{"formula": "ZrCl4", "sg": "P2/c, monoclinic", "xc": "B3LYP", "remark": "it relaxed far from the starting structure", "calculated least direct gap [eV]": 5.41}
{"formula": "Sr2CaP2", "sg": "Ibam, orthorhombic", "case": "Sr-site Li, in the growth that favours it most", "xc": "r2SCAN+rVV10 with HSE06 band edges", "formation energy with Fermi level in mid gap [eV]": 1.54}
{"formula": "CsK2ScP2O8", "sg": "P-3m1, trigonal", "case": "+2.4% uniaxial strain along [11-20]", "xc": "vdW-DF2", "energy relative to the unstrained cell [meV/atom]": 3.259, "uniaxial stress, positive in tension [GPa]": 2.902}
{"formula": "FeCrF6", "sg": "R-3, rhombohedral", "case": "at 600 K", "xc": "r2SCAN+U", "frequency below which heat is carried (50%) [cm-1]": 82, "frequency below which heat is carried (90%) [cm-1]": 310}
{"formula": "TiMo6", "sg": "R-3m", "xc": "DFT (r2SCAN)", "absorption of a small sphere in water (400 to 700 nm) [μm²/μm³]": 9.8, "absorption of a small sphere in water (700 to 1350 nm) [μm²/μm³]": 3.2}
{"formula": "GaSnAsO6", "sg": "P-31c", "case": "at 600 K", "xc": "DFT (r2SCAN)", "cubic forces at classical thermal displacements percent of harmonic": 17, "four phonon percent of heat carrying phonons scattering": 4, "tunnelling percent of conductivity": 7}
{"formula": "LaCoIr", "sg": "Imma", "case": "at 10 GPa", "xc": "DFT (r2SCAN)", "lowest optical phonon at the zone centre (negative if imaginary) [cm⁻¹]": 71.84}
{"formula": "SrIn2SnO6", "sg": "R3, rhombohedral", "xc": "DFT (r2SCAN)", "energy above hull [meV/atom]": 74, "cohesive energy [eV/atom]": 4.78, "density [g/cm³]": 6.50, "formation energy with spin-orbit coupling [eV/atom]": -2.089}
{"formula": "BeAg2TiSe4", "sg": "I-4, tetragonal", "case": "at 1 GPa", "xc": "DFT (PBEsol)", "calculated smallest direct gap [eV]": 1.320}
{"formula": "Li3VO4", "sg": "Pmn2_1, orthorhombic", "xc": "DFT (r2SCAN)", "electron self-trapping energy [eV]": 0.94, "depth of the self-trapped electron's level [eV]": 1.98, "depth of the level of an electron self-trapped on V [eV]": 1.98}
{"formula": "InCrSbF6", "sg": "P1, triclinic", "xc": "r2SCAN+U+rVV10", "sizes of spin moments (with spin-orbit coupling, Cr) [μB]": 3.00, "net spin moment (with spin-orbit coupling) [μB per formula unit]": 4.00}
{"formula": "CaLa2Se3", "sg": "P-3m1", "xc": "r2SCAN+SOC", "energy of formation [eV per atom]": -2.26}